DFT results

Task: estimate the r²SCAN result for Mo<sub>2</sub>NbO<sub>6</sub> (P4<sub>2</sub>/mnm, #136).
Answer: total magnetic moment 0.00 μB/formula unit

Task: estimate the GGA-PBE result for cubic calcium ruthenium trioxide (remark: another spin order may be lower).
Answer: magnetic moment 1.84 μB/formula unit

Q: What does r²SCAN give for FeRuSr<sub>2</sub>O<sub>6</sub> (C2/m, #12) (remark: other calculations of this phase find no net moment)?
A: The magnetic moment is 7.99 μB/formula unit.

Q: What does r²SCAN give for CoFe<sub>5</sub>MnV (C2/m, #12)?
A: The total spin moment per formula unit is 14.95 μB.